First-principles data

r²SCAN predicts that LaReN3 (space group R-3c, #167) has a formation energy of -0.9 eV/atom.
r²SCAN gives Ca4LaRu (space group C2/c, #15) a formation energy of -0.1 eV/atom.
r²SCAN gives AgMn3CrSe5 (space group P3m1, #156) a formation energy of -0.7 eV/atom.
r²SCAN gives Mg2IrAg (space group Fm-3m, #225) a formation energy of -0.3 eV/atom.
r2SCAN+U+rVV10 gives MnBr2 (space group P-3m1) a formation energy of -1.3 eV/atom. Experimentally, MnBr2 (P-3m1) has a formation enthalpy of -379 kJ/mol (trigonal, 298 K).
r²SCAN predicts that HfTiC (space group R3m, #160) has a formation energy of -0.8 eV/atom.
r²SCAN gives ThPaN2 (space group R-3m, #166) a formation energy of -1.8 eV/atom.
HSE06 gives KY(SO4)2 (space group C2/m, #12) a formation energy of -2.2 eV/atom.
GGA-PBE predicts that Cs2CuVS4 (space group Fddd, #70) (no spin) has a formation energy of -1.1 eV/atom.
PBE+D3(BJ) gives SnCuO2 (space group P4mm, #99) a formation energy of -0.8 eV/atom.
r²SCAN predicts that NaMg4AlP4 (space group C2/m, #12) has a formation energy of -0.8 eV/atom.
GGA-PBE gives LiIrAl2 (space group Fm-3m, #225) a formation energy of -0.7 eV/atom.
optB88-vdW gives Cs2AuSbCl6 (space group Fm-3m, #225) a formation energy of -1.4 eV/atom.
r²SCAN predicts that Y4N3 (space group Pm-3m, #221) has a formation energy of -1.6 eV/atom.
r2SCAN+U gives MnReO4 (space group P-1, #2) a formation energy of -1.9 eV/atom.
HSE06+D3 predicts that PS (space group C2/m, #12) has a formation energy of -0.1 eV/atom. In experiments on P4S4 (phase not stated), the formation enthalpy is -170.5 kJ/mol, or -0.2209 eV/atom (298 K).